VMoSi (F4̄3m, no. 216), with the lattice vectors of VCoSi by PBEsol => magnetic moment per atom 0.32 μB/atom
LuRh₃B₂ (P6/mmm, no. 191), treated as non-magnetic by r2SCAN+rVV10 => calculated bandgap energy 0.00 eV
UZrN2 (I41/amd) by r²SCAN => V/N 13.4 Å^3/atom
rocksalt lutetium monosulfide, under biaxial strain of +0.75% in the (001) plane by r²SCAN => phonon contribution to the basal-plane electrical resistivity at 300 K 32.58 uOhm cm, phonon-limited resistivity along the c axis at 300 K 29.06 uOhm cm, λep 1.001, electron mean free path at 300 K 3.104 nm
GaBO₂S (Ima2, no. 46), sheared by +1.2% between the [010] and [001] axes by PBEsol (remark: doubtful) => hole effective mass mh* harmonically averaged over directions 3.051 m_0
Nd₃Co₁₁B₄ (P6/mmm, no. 191) by r²SCAN (remark: 4f moments left out) => largest local moment 1.97 μ_B, μ0M 0.52 T, absolute value of the spin polarization at EF 62 %, min(E_non-FM) − EFM 5 meV per magnetic atom; vs measured: ordered moment 1.7 μB (for Nd, 2 K, 2e site, neutron diffraction), saturation moment per atom 0.678 μB
CaAu (Pm3̄m, no. 221) by r²SCAN => V/N 23.4 Å^3/atom
BiSbS₃ (R3m, no. 160), two-dimensional (2D) nanosheet, 2-layer stack by PBE+D3(BJ) => cleavage energy 0.36 J/m²
bismuth-IV (Cmce, no. 64), (100)-plane biaxial strain: +1%, cell clamped out of plane by PBEsol (remark: doubtful) => total energy per atom referenced to zero strain 2.247 meV atom⁻¹
HfSeS₂ (P2₁/m, no. 11) by r2SCAN+D4 => effective mass of electrons 0.37 m_0
InGeTe₃ (P3̄1m, no. 162) by r2SCAN+rVV10 => calculated Kane parameter Ep for the transition across the lowest direct bandgap 0.05 eV
ThAsF (P4/nmm) by r²SCAN => enthalpy of formation -2.65 eV per atom
Ti2AlC MAX phase (P63/mmc), +3% biaxial strain in the (0001) plane by PBEsol => lattice parameter a 3.129 Å, lattice parameter c 13.46 Å, density ρ 3.922 g/cm³, average nearest-neighbour interatomic distance 2.313 Å, shortest Al–X distance (X in the first shell) 2.886 Å, maximum first-shell bond length around aluminum 3.129 Å; vs measured: unstrained Ti2AlC (H phase, Cr2AlC type, P63/mmc): a = 3.06, c = 13.62 Å; unstrained Ti2AlC (P63/mmc): density 4.11 g/cm³
Cs3AuSn4 (P-4m2) by r²SCAN => density ρ 4.96 g/cm³, formation energy with respect to competing phases 44 meV atom⁻¹, atomisation energy per atom 2.70 eV per atom
Nb₁₂Ge₃Sb (Fm3̄, no. 202) by r²SCAN => density ρ 8.67 g/cm³, formation energy with respect to competing phases 41 meV atom⁻¹, atomisation energy per atom 6.05 eV per atom, density of states at the Fermi level 1.18 per eV per atom
Mn₇Cu₂Bi₈ (P3̄m1, no. 164), transition: Curie by PBE linear response, mean field => mean-field TC from linear-response exchange parameters 647 K